{"compound": "ZrSiC2", "space_group": "P3m1, #156", "system": "+2.4% uniaxial deformation along [11-20]", "method": "r2SCAN", "mean lateral strain ε_lat [%]": -0.718}
{"compound": "LiMn4O8", "space_group": "R-3m", "system": "+1% uniaxial strain along [0001]", "method": "PBEsol", "mean lateral strain ε_lat [%]": -0.040}
{"compound": "CuAu-ordered Ga0.5Al0.5As", "space_group": "P-4m2, #115", "system": "+0.8% uniaxial deformation along [001]", "method": "PBEsol", "mean lateral strain ε_lat [%]": -0.254}
{"compound": "ordered Hf0.4Zr0.6N", "space_group": "R-3m, #166", "system": "+0.5% uniaxial deformation along [010]", "method": "PBE", "mean lateral strain ε_lat [%]": -0.142}